| crystal | symmetry | functional | result | lab value |
|---|---|---|---|---|
| Hf$_{2}$ON$_{2}$ | P1 | HSE06 | calculated smallest direct band-gap energy E$_{g}$,dir 3.17 eV; calculated band gap with SOC 3.05 eV; calculated smallest same-k valence-to-conduction gap with SOC 3.17 eV | - |
| CuLa$_{3}$GeSe$_{7}$ | P6$_{3}$ | r2SCAN0 | calculated smallest direct band-gap energy E$_{g}$,dir 3.23 eV | band gap 2.0 eV (hexagonal, approximate value) |
| KLiICl | P3m1 | r2SCAN+rVV10 | calculated smallest direct band-gap energy E$_{g}$,dir 5.08 eV; calculated band gap with SOC 4.77 eV | - |
| InSbS$_{4}$ | P2/m | HSEsol | calculated smallest direct band-gap energy E$_{g}$,dir 1.55 eV; calculated band gap with SOC 1.19 eV; mass density 4.29 g/cm³ | - |